DFT results

Q: What does r2SCAN give for the (0001) surface of Ba₄SrO₄ (space group R-3m)?
A: The E_surf is 0.50 J m⁻².